* ordered ZnS0.6Te0.4 in C2, monoclinic, uniaxial strain ε = -3% along [010]: PET-OMat-S (machine-learned potential) lowest optical phonon at the zone centre (negative if imaginary) 69.43 cm⁻¹
* Y2OSeF2 in R-3m, rhombohedral: DFT (r2SCAN) lowest optical phonon at the zone centre (negative if imaginary) 70.19 cm⁻¹, mean electronic relative permittivity 4.513, long-wavelength refractive index (mean over directions) 2.124, birefringence (extraordinary less ordinary index) -0.060
* RuRh2Ag in P3m1, trigonal, lattice fixed to that of RuCo2Ag: MACE-MPA-0 (machine-learned potential) lowest optical phonon at the zone centre (negative if imaginary) 84.48 cm⁻¹
* TaNbO2Br4I2 in Cm, monoclinic, uniaxial strain ε = +1.6% along [001]: SevenNet-0+D3(BJ) (machine-learned potential) lowest optical phonon at the zone centre (negative if imaginary) -108.2 cm⁻¹